First-principles data

Ba2WS5 (I4mm) by r²SCAN+rVV10 shifted to the HSE06 gap => long-wavelength index of refraction 2.67, high-frequency dielectric constant 7.12, RI at 589 nm 3.08, long-wavelength birefringence 0.227, double refraction for 589 nm light 0.426, direct absorption onset at α = 1 μm⁻¹ 1.63 eV
ordered Al<sub>0.8</sub>Ga<sub>0.2</sub>N (R-3m) by PET-MAD-S 1.6 (machine-learned potential) => lowest ω<sub>opt</sub>(Γ) (< 0 if imaginary) 131.2 cm^-1, mean κ<sub>lat</sub> (T = 300 K) 17.46 W/mK, κ<sub>L</sub> perpendicular to c at 300 K 19.60 W/mK, lattice contribution to the c-axis thermal conductivity at 300 K 13.20 W/mK, Tr(κ<sub>L</sub>)/3 at 300 K with zero isotopic mass variance 17.53 W/mK
C<sub>18</sub>H<sub>20</sub>B<sub>2</sub>F<sub>6</sub>MnN<sub>12</sub>Sb (P-1) by r²SCAN+rVV10 => energy above hull (E<sub>hull</sub>) 276 meV per atom, cohesive energy E<sub>c</sub> 4.85 eV per atom, ρ 2.01 g/cm³, formation energy per atom including spin-orbit coupling -0.391 eV per atom
CaMn2NAs (Cmcm) by PET-OMat-S (machine-learned potential) (remark: not the ground state) => ΔH<sub>f</sub> -0.67 eV per atom
rutile SnO<sub>2</sub> (P4<sub>2</sub>/mnm), S<sub>O</sub> by r²SCAN with HSE06 band edges => zero-phonon line (ZPL) for electron capture at q = +1 1.71 eV, relaxation energy E<sub>rel</sub> (electron capture, initial charge +1) 0.70 eV, mean phonon energy E<sub>ph</sub> for capture of an electron by the +1 charge state 57 meV, lower limit of the Huang-Rhys parameter for electron capture at q = +1 12.3, classical barrier height E<sub>b</sub> for radiationless electron capture at defect charge +1 0.36 eV, PL band maximum ħω_max for radiative capture of a CBM electron in charge state +1 1.01 eV
ScSiSe<sub>3</sub> (R-3), P<sub>Se</sub>, at the allowed chemical potentials that minimize its formation energy by r²SCAN+rVV10 with HSE06 band edges => defect formation enthalpy with the Fermi energy at midgap 1.71 eV
cubic Sr<sub>2</sub>MgWO<sub>6</sub> by r2SCAN => atomic volume 12.4 Å3/atom
BaFe<sub>2</sub>(PO<sub>4</sub>)<sub>2</sub> (P1) by r²SCAN+U => a-axis electron effective mass 4.9 mₑ
Ag<sub>3</sub>BrI<sub>2</sub> (Imm2) by LDA => computed smallest valence-to-conduction band gap at the same k-point 0.957 eV
Bi<sub>2</sub>SO<sub>6</sub> (Cmce) by r2SCAN => electron effective mass 0.90 mₑ
ScAgAuGa (F-43m) by r2SCAN => unscreened Drude plasma energy 5.00 eV, position of the lowest plasmon resonance 12.53 eV, plasmonic figure of merit −ε′/ε″ at 633 nm 0.81, solar absorptance of an opaque sample 39 %, daylight transmittance of a 10 nm film 29 %, mean imaginary part of the interband dielectric function from 800 to 2500 nm 27
cinnabar-type HgSe, V<sub>Se</sub>, at the allowed chemical potentials that minimize its formation energy by r²SCAN+rVV10 with HSE06 band edges (remark: further charges may be stable) => defect formation enthalpy with the Fermi energy at midgap 0.81 eV
intermetallic TbCu4Al8 (I4/mmm, No. 139), (110)-oriented surface, terminated by half a layer of Al, with 2 Al and 2 Cu beneath and, on the other side, terminated by half a layer of Al, with TbCu2 beneath by r2SCAN => mean E<sub>surf</sub> 1.43 J m⁻², average isotropic surface stress (positive = tensile) 2.0 N/m
HfTiO4 (P-1), O vacancy, site 2i at 0.29 0.04 0.38 by DD-RSH-CAM (remark: further charges may be stable) => zero-phonon energy for hole capture at a centre of charge +1 3.82 eV, E<sub>rel</sub> (h⁺ capture at q = +1) 1.24 eV, mean phonon energy of the q → q + 1 hole-capture transition with q = +1 79 meV, HR factor S, lower limit (h⁺ capture, charge state +1) 15.6
Cr<sub>4</sub>GeSe<sub>8</sub> (F-43m) by r2SCAN => atomic volume 22.2 Å3/atom
TaAu5 (P4/mmm) by r2SCAN => CIELAB lightness 81, a* coordinate in CIELAB color space 8, CIELAB yellow-blue coordinate b* 12, C* value in CIELAB color space 15